Calculated properties

At the r²SCAN+rVV10 level, substitutional Be on the B site in YSrBS$_{4}$ in P2$_{1}$/m (sublattice concentration 1/4) shows a substitution energy of -0.23 eV. At the TM level, substitutional Pb on the Al site (site 1 of 3) in AgAl$_{5}$ intermetallic in P-3m1 (sublattice concentration 1/20) (remark: doubtful: it includes the strain energy of another functional's geometry) shows a substitution energy of 1.63 eV. At the optB86b-vdW level, substitutional Sc on the Ta site in TaRhCo$_{4}$ intermetallic in F-43m (sublattice concentration 1/4) (remark: doubtful: it includes the strain energy of another functional's geometry) shows a substitution energy of -0.20 eV. At the r²SCAN level, substitutional Cd on the Rh site in CrRh$_{3}$ intermetallic in Pm-3m (sublattice concentration 1/24) (remark: doubtful) shows a substitution energy of 0.64 eV. According to rVV10, substitutional Pt on the Ag site in MgY$_{2}$Ag intermetallic in Fm-3m (sublattice concentration 1/8) has a substitution energy of -1.83 eV.